First-principles data

Compound, Symmetry, Method, Remark, Highest polar longitudinal frequency [cm-1], measured
NaGeNbO5, P21/c, r2SCAN, -, 939, -
CaRuO3, Cmcm, r2SCAN and HSE06, -, 788, -
C2H5KN3O3PS2, P-1, r2SCAN and r2SCAN+rVV10, -, 3500, -
CaSn2P2, P63/mmc, r2SCAN and r2SCAN+rVV10, has imaginary modes, 333, -
Sr3Mg2Cu2As4, P-3m1, r2SCAN, -, 302, -
fergusonite GdNbO4, -, PBEsol, -, 818, -
3C-SiC, F-43m, r2SCAN, -, 979, "zone-centre LO phonon 973.6 cm⁻¹ (3C, 6 K, Raman scattering)"
BaBi3Fe3TiO12, R3, r2SCAN+U and HSE06, -, 772, -